Sc3NiGa3Ge2 (P-62m, no. 189) by PBEsol+DMFT => electronic heat capacity coefficient γ 11.547 mJ/(mol K²)
HfCrN (P4/nmm) by PBEsol+DMFT => electronic heat capacity coefficient γ 5.256 mJ/(mol K²)
pyrite-type palladium disulfide (PdS2), pressure: 4 GPa by PBEsol+DMFT => electronic heat capacity coefficient γ 4.332 mJ/(mol K²)
Pd5In (R32, no. 155), constrained to the Ag5In lattice by PBEsol+DMFT => electronic heat capacity coefficient γ 7.716 mJ/(mol K²)
molybdenum digermanide (MoGe2) (P6222, no. 180) by PBEsol+DMFT => electronic heat capacity coefficient γ 0.960 mJ/(mol K²)
Ca2Fe2Cu (Immm) by PBEsol+DMFT (remark: not the ground state) => electronic heat capacity coefficient γ 155.65 mJ/(mol K²)
Ta2W2Mo (I4mm, no. 107) by PBEsol+DMFT => electronic heat capacity coefficient γ 6.070 mJ/(mol K²)
Zr6Mn2FeRh3 (Cmmm, no. 65) by PBEsol+DMFT => electronic heat capacity coefficient γ 30.56 mJ/(mol K²)
(11-20)-oriented CrWCN surface (P3m1, no. 156), 4.2 Å thick film by PBEsol+DMFT => electronic heat capacity coefficient γ 14.628 mJ/(mol K²)
Ta2NbS6 (P-31m), on the lattice of Ta2CrS6 by PBEsol+DMFT => electronic heat capacity coefficient γ 11.673 mJ/(mol K²)
MoVTe4 (P-3m1), -2% biaxial strain in the (0001) plane by PBEsol+DMFT => electronic heat capacity coefficient γ 19.224 mJ/(mol K²)
TaTiCo6 (Pmm2), -2% biaxial strain in the (001) plane by PBEsol+DMFT => electronic heat capacity coefficient γ 39.776 mJ/(mol K²)
Ru3Rh2NiAl2 (P4/mmm, no. 123) by PBEsol+DMFT => electronic heat capacity coefficient γ 18.320 mJ/(mol K²)
Ti2Au (I4/mmm) by PBEsol+DMFT => electronic heat capacity coefficient γ 3.318 mJ/(mol K²)
CoRuAu2 (I-4m2, no. 119) by PBEsol+DMFT => electronic heat capacity coefficient γ 166.60 mJ/(mol K²)
Y2Rh5P2 (P4/mmm, no. 123) by PBEsol+DMFT => electronic heat capacity coefficient γ 9.000 mJ/(mol K²)
Cd2Gd2NiPtGe4 (C222) by PBEsol+DMFT => electronic heat capacity coefficient γ 6.32 mJ/(mol K²)
delta2-molybdenum mononitride (MoN), +5.4% shear, axes [11-20] and [1-100] by PBEsol+DMFT => electronic heat capacity coefficient γ 2.526 mJ/(mol K²)
cobalt(II) telluride (CoTe) (I4/m, no. 87) by PBEsol+DMFT => electronic heat capacity coefficient γ 6.062 mJ/(mol K²)
NbPdSi (Pnma, no. 62) by PBEsol+DMFT => electronic heat capacity coefficient γ 4.449 mJ/(mol K²)
Mn3Ir (I4/mmm, no. 139), under biaxial strain of -1.2% in the (001) plane by PBEsol+DMFT => electronic heat capacity coefficient γ 31.364 mJ/(mol K²)
FeIr8 (I4/mmm) by PBEsol+DMFT => electronic heat capacity coefficient γ 27.594 mJ/(mol K²)
Ru2CoNiAl4 (P4mm, no. 99) by PBEsol+DMFT => electronic heat capacity coefficient γ 10.688 mJ/(mol K²)
(110)-oriented Ta3Cr surface (P4/mmm, no. 123), 4.5 Å thick film by PBEsol+DMFT => electronic heat capacity coefficient γ 18.932 mJ/(mol K²)
Ca4Cu2S3O3 (C2, no. 5) by PBEsol+DMFT (remark: doubtful: the run may have ended in a false, metastable or unconverged electronic or spin state) => electronic heat capacity coefficient γ 0.62 mJ/(mol K²)
RuAl3 (P4/nmm, no. 129) by PBEsol+DMFT => electronic heat capacity coefficient γ 7.776 mJ/(mol K²)
Ti2PtAl3 (P3m1) by PBEsol+DMFT => electronic heat capacity coefficient γ 7.794 mJ/(mol K²)
SrNiSi (P4/nmm, no. 129) by PBEsol+DMFT => electronic heat capacity coefficient γ 4.671 mJ/(mol K²)
RuGe2Al6 (P-62m, no. 189) by PBEsol+DMFT => electronic heat capacity coefficient γ 5.526 mJ/(mol K²)
Ti2TaV3C4 (P-3m1, no. 164), pressure: 16 GPa by PBEsol+DMFT => electronic heat capacity coefficient γ 19.69 mJ/(mol K²)
Mn4CoNi3 (Fmm2, no. 42) by PBEsol+DMFT => electronic heat capacity coefficient γ 93.52 mJ/(mol K²)
TiAuAl (P63/mmc) by PBEsol+DMFT => electronic heat capacity coefficient γ 12.900 mJ/(mol K²)